Simulation summary

| Crystal | Symmetry | Method | Result |
|---|---|---|---|
| MgIr | No. 65 | r2SCAN meta-GGA | unit-cell volume 181.1 Å³; number of formula units Z 6 |
| RbSr2I4Br | No. 140 | r²SCAN+rVV10 | unit cell volume (32 atoms) 1220 Å³ |
| Sc2GaN3 | No. 71 | PET-OMAD-S (machine-learned potential) | cell volume V 127.5 Å³; number of atoms in the cell 12; volume per atom 10.62 Å³ |
| InSb2Se4Br | No. 12 | DFT-LDA | unit cell volume 829.4 Å³; number of atoms in the cell 32 |
| Ba2ZnSeO6 | Fm-3m | r2SCAN meta-GGA | unit cell volume (Z = 4) 507.2 Å³ |
| LiSiBS4 | I-4 | r²SCAN+rVV10 | unit cell volume 253.0 Å³; number of formula units Z 2 |
| In2GaP3 | No. 44 | DFT (PBEsol) | volume of the conventional unit cell (Z = 2) 282.0 Å³ |
| Ga2Al3P3N2 | No. 160 | SevenNet-l3i5 (machine-learned potential) | cell volume (hexagonal axes, Z = 3) 498.2 Å³; volume per atom 16.61 Å³ |
| YMo2Co10 | No. 71 | r2SCAN meta-GGA | unit cell volume 331.2 Å³; number of formula units Z 2 |
| Lu2CN2O2 | No. 194 | DFT (PBEsol) | cell volume (14 atoms) 181.9 Å³; volume per atom 12.99 Å³ |
| WC | P63/mmc | SCAN | unit-cell volume 41.45 Å³; number of formula units Z 2; volume per atom 10.36 Å³ |
| MnFe2Ge3 | No. 65 | PET-OMat-S (machine-learned potential) | volume of the conventional unit cell (12 atoms) 176.3 Å³ |